Computed values

chalcopyrite AgInS2 [I-42d], Rh substituting for In, 1 in 8 | r2SCAN+rVV10 (remark: doubtful: the moment doesn't fit the electron count, so bands are partly filled on this k-mesh) | calculated energy separation between the highest filled and lowest empty states 0.000 eV
GaNi2Mn [P4/mmm] | DFT (PBEsol) (remark: not the ground state) | net spin moment 0.0 μB per atom; vs experiment: GaNi2Mn (Fm-3m): saturation moment per atom 1.04 μB
Pt5PdBa12 [C2/m] | r2SCAN+rVV10 | plasma energy 2.31 eV | rms electron group velocity at E_F 4.43 ×10⁵ m/s | ρλ 41.9 ×10⁻¹⁶ Ω m² | minimum unscreened plasma frequency 2.28 eV | maximum plasma energy ħω_p 2.34 eV | ρ_0λ along the best axis 39.1 ×10⁻¹⁶ Ω m²
GaFe3Ge2 [P6/mmm] | DFT (r2SCAN) | minimum iron–germanium bond distance d_min 2.48 Å | minimum iron–gallium bond distance d_min 2.49 Å
Sn2Mg2As3P [C2] | r2SCAN+rVV10 | modulus of rigidity 26 GPa | E 67 GPa
ScAgKTe3 [P21/m] | r2SCAN+rVV10 | K 3p orbital occupancy per atom 6.0 | occupied K 3p band centre relative to E_F -13.81 eV | Ag 4d orbital occupancy per atom 9.8 | occupied Ag 4d band centre relative to E_F -4.15 eV | Sc 3d orbital occupancy per atom 1.7 | occupied Sc 3d band centre relative to E_F -1.77 eV
La2Mg3Zn3Ge3 [P-62m] | DFT (r2SCAN) | ε_2^inter(0.5 eV) 5.7 | ε_2^inter(0.75 eV) 7.5 | ε_2^inter(1 eV) 15 | ε_2^inter(1.25 eV) 20 | ε_2^inter(1.5 eV) 25 | ε_2^inter(2 eV) 34
1L antimonene in contact with PtTe2 | r2SCAN+rVV10 with HSE06 band edges (remark: this method failed a lab check: a barrier's change between two contacts, against spectra) | Schottky barrier height for electrons 0.882 eV | Schottky barrier height for holes 0.587 eV
HgMg2S3 [Fdd2] | r2SCAN, averaged at 300 K, over all directions | mean hole effective mass m_h* 1.55 mₑ
Mg0.25Zn0.75Se/Sn0.125Ge0.875 heterostructure grown on Sn0.125Ge0.875(110) | HSE06 + SOC | valence band offset (Mg0.25Zn0.75Se relative to Sn0.125Ge0.875) -1.90 eV | calculated band gap of Mg0.25Zn0.75Se 2.47 eV | calculated band gap of Sn0.125Ge0.875 0.246 eV
SrMg4Ni [Pmma] | DFT (r2SCAN) | reflectivity for light of wavelength 450 nm 71 % | reflectivity for light of wavelength 550 nm 70 % | reflectivity for light of wavelength 633 nm 65 % | reflectivity for light of wavelength 650 nm 64 %
SnLi2Na4O5 [I4mm] | DFT (r2SCAN) | heat of formation -1.8 eV atom⁻¹
LuBa3B9O18 [P63/m] | DFT (r2SCAN) | average Bader charge of Ba 1.70 e | average Bader charge of Lu 2.30 e | average Bader charge of B 2.41 e | average Bader charge of O -1.62 e
HgGeSe [P3m1] | r2SCAN+rVV10 | ab-plane effective electron mass 0.20 mₑ | m_e* along c 0.28 mₑ
cobalt(II) fluorosulfate [P-3] | r2SCAN+U+rVV10 | Weiss constant θ 3.2 K
AlCsGeSe3 [Cmcm] | r2SCAN+rVV10 | calculated band gap E_g 0.9 eV
Au2AgTa [P4/mmm] | DFT (r2SCAN) | plasma energy 6.50 eV | rms electron group velocity at E_F 7.22 ×10⁵ m/s | ρλ 8.85 ×10⁻¹⁶ Ω m² | minimum unscreened plasma frequency 5.32 eV | maximum plasma energy ħω_p 7.02 eV | ρ_0λ along the best axis 7.71 ×10⁻¹⁶ Ω m²
Hf2Mn3Ga [P63/mmc], (10-10) surface, 8.5 Å film | HSEsol | net spin moment 1.7 μB per atom
Ga3CuP2Se2 [P-4m2], CB electrons | HSE06 + SOC | S at carrier concentration 1e+18 cm⁻³ and T = 900 K -540 μV/K | S at carrier concentration 1e+19 cm⁻³ and T = 900 K -350 μV/K | S at carrier concentration 1e+20 cm⁻³ and T = 900 K -193 μV/K | S at carrier concentration 1e+21 cm⁻³ and T = 900 K -109 μV/K
CoIr2Zr [C2/m] | optB88-vdW | calculated band gap E_g 0.0 eV
Ir3Fe [Imm2] | DFT (r2SCAN) | stiffness coefficient c11 578 GPa | stiffness coefficient c12 174 GPa | stiffness coefficient c13 193 GPa | stiffness coefficient c22 561 GPa | stiffness coefficient c23 196 GPa | stiffness coefficient c33 538 GPa
β-silicon nitride [P63/m], interstitial Mn (Mn_i) | DD-RSH-CAM (remark: further charges may be stable) | emission bandwidth at room temperature for hole capture by a center of charge +1 0.58 eV
AlCu2BS4 [I-4] | DFT (r2SCAN) | high-frequency dielectric constant 6.79 | phonon contribution to the static permittivity 1.75 | index of refraction (n) 2.61 | birefringence Δn 0.035 | sub-bandgap reflectance 0.198 | α_el 20.3 Å³ per formula unit
MgNa2Si5O12 pyroxene, Tb on the Na site (TbNa), site 2f at 0.5 0.46 0.25 | r2SCAN with HSE06 band edges (remark: further charges may be stable; 4f levels left out) | transition level ε(0/2+) measured from the VBM 5.72 eV | transition level ε(0/2+) measured down from the CBM 1.28 eV
La2CuNiO6 [P-1] | r2SCAN+U | minimum nickel–oxygen bond distance d_min 1.90 Å | minimum copper–oxygen bond distance d_min 1.94 Å | minimum lanthanum–oxygen bond distance d_min 2.42 Å
YF3(010) [Pnma] with a TaN(10-10) [P-6m2] overlayer | r2SCAN+rVV10 (remark: this method failed a lab check: work of separation) | W_sep 0.32 J m-2
Ni4ScSi2 [P42/mnm] | DFT (r2SCAN) | volume 12 Å³/atom
AgGaTeS [Cc], K on Ga's site | r2SCAN+rVV10, against HSE06's band edges | acceptor CTL w.r.t. VBM 0.83 eV | depth of the defect's deepest level from the nearer band edge 0.80 eV
Fm-3m Li2Te(111) on F-43m ZnSe(110) | r2SCAN+rVV10 with HSE06 band edges | valence band offset (Li2Te relative to ZnSe) 0.264 eV | conduction band offset (Li2Te relative to ZnSe) 0.842 eV
ZrAg2Cl6 [R-3], +1% biaxial strain in the (0001) plane | PET-MAD-S 1.6+D3(BJ) (machine-learned potential) | wavenumber of the lowest-lying optical phonon at the Brillouin zone centre (negative if imaginary) 40.03 cm-1
La4PdCu3 [Pmm2] | DFT (r2SCAN) | La 5d orbital occupancy per atom 2.3 | occupied La 5d band centre relative to E_F -1.76 eV | La 4f orbital occupancy per atom 0.1 | occupied La 4f band centre relative to E_F -1.72 eV | Pd 4d orbital occupancy per atom 9.2 | occupied Pd 4d band centre relative to E_F -3.41 eV
AgCu2Pt9 [P4/mmm] | DFT (r2SCAN) | average interband contribution to Im(ε) in the 800–2500 nm range 62